Within PBEsol, V$_{3}$PdN in Pm$\bar{3}$m, #221 is found to have a unit cell volume of 58.97 Å³, a number of formula units Z of 1 and a volume per atom of 11.79 Å³.
LaBCO in Pmmm, #47 was studied in PET-MAD-S 1.6 (machine-learned potential), where its unit-cell volume (13 atoms) equals 178.4 Å³.
BaZr$_{4}$O$_{9}$ in Pmmn, #59 was studied in r2SCAN, where its unit cell volume (28 atoms) equals 433.3 Å³ and its volume per atom equals 15.48 Å³.
B$_{4}$Al$_{4}$N$_{5}$P$_{3}$ in Pm, #6 was studied in PBE, where its unit cell volume (16 atoms) equals 161.7 Å³.